Computed values

SrAl2O4 (Fd-3m) by DFT (PBEsol) -> volume of the conventional unit cell 648.6 Å³, number of formula units Z 8, volume per atom 11.58 Å³